Calculations on Hf3ZrIr2Ga6 [R3m] with r2SCAN yield a volume of the conventional unit cell (hexagonal axes, 36 atoms) of 592.6 Å³. With r2SCAN, we obtain for MgZn4SSe4 [R3m] a volume of the conventional unit cell (hexagonal axes) of 682.3 Å³, a number of formula units Z of 3 and a volume per atom of 22.74 Å³. With WC, we obtain for potassium cadmium tin sulfide (K2CdSnS4) [C2] a unit-cell volume (16 atoms) of 449.6 Å³. Calculations on hcp Pd [P63/mmc] with PET-MAD-S 1.6 (machine-learned potential) yield a unit cell volume (2 atoms) of 30.05 Å³ and a volume per atom of 15.03 Å³. Calculations on PtSn2 [P21/c] with PET-OMat-S (machine-learned potential) yield a unit cell volume of 285.7 Å³ and a number of formula units Z of 4. Calculations on B2 ScAg with PET-OMat-S (machine-learned potential) yield a conventional cell volume of 40.61 Å³ and a number of atoms in the cell of 2. With PET-OMAD-S (machine-learned potential), we obtain for Ge1 Nb2 Si5 Ta1 [P1] a unit cell volume of 131.5 Å³ and a number of formula units Z of 1. With rigid-ion Morse (force field), we obtain for cubic BaSnO3 [Pm-3m] a volume of the conventional unit cell of 70.20 Å³ and a number of formula units Z of 1.